Simulation summary

Crystal, Theory, Remark, Calculated VBM-to-CBM gap of the slab [eV]
amorphous SiO2/largely crystalline HfO2 with an oxide layer of 50% La and 50% Ta, r2SCAN with HSE06's opening, a learned potential made the glass, 4.899
a-SiO2/mostly crystalline HfO2 interface with a 75/25 Ho/Nb mixed-oxide layer, r2SCAN with HSE06's opening, a learned potential made the glass; 4f levels left out, 4.532